First-principles data

DFT-PBE gives rhombohedral tetraaluminium tricarbide (No. 166) a unit cell volume (hexagonal axes) of 242.5 Å³, a number of formula units Z of 3 and a volume per atom of 11.55 Å³.